Calculated properties

compound & space group & functional & remark & result \\
\hline
CoLa2Sb3 & P4/nmm & r²SCAN+rVV10 & - & formation energy -0.97 eV per atom \\
I-42d CuAlTe2(103) on I-42d AgInSe2(103), fit 2 & - & r²SCAN+rVV10 & not checked against measurements & valence offset (film less substrate) 0.61 eV; conduction offset (film less substrate) 1.83 eV \\